Simulation summary

DFT (PBE) run on GaAs [P63/mmc] (remark: doubtful: it includes the strain energy of another functional's geometry) finished: energy difference ΔE with respect to the zincblende phase = 357.0 meV per atom
PET-MAD-S 1.6 (machine-learned potential) run on rock salt CdSe finished: energy difference ΔE with respect to the zincblende phase = 103.9 meV per atom
MEAM (force field) run on 15R-SiC finished: energy difference ΔE with respect to the zincblende phase = 4.97 meV per atom